Simulation summary

1. orthorhombic La₃CuO₂S₃ in Pnma, temp. 600 K: r2SCAN meta-GGA frequency below which heat is carried (50%) 47 cm-1, frequency below which heat is carried (90%) 122 cm-1
2. NaBrF2 in R-3m, -2.4% biaxial strain in the (0001) plane: DFT (PBEsol) onset of strong absorption (10 per μm) 4.968 eV, reflectance at 589 nm 7.560 %, refractive index at 589 nm 1.758, extinction coefficient at 589 nm 0.002, refractive index at 193 nm 1.037, extinction coefficient at 193 nm 2.246
3. tetragonal Sr₃SnTe₄ (strontium tin telluride) in P4/mmm: r2SCAN+rVV10 electrons per atom (filled shells, Sn 5s) 1.9, band centre from the valence band top (filled shells, Sn 5s) -5.98 eV, electrons per atom (filled shells, Sn 5p) 1.9, electrons per atom (filled shells, Te 5s) 1.8, band centre from the valence band top (filled shells, Te 5s) -10.52 eV, electrons per atom (filled shells, Te 5p) 5.1
4. rhombohedral Bi₂Sb₂STe₅ in R3m, +2% [112̄0] uniaxial strain, lateral dimensions fixed: rev-vdW-DF2 (remark: doubtful: the gap is so narrow that the bands may be inverted) mean electron mass 0.17 electron masses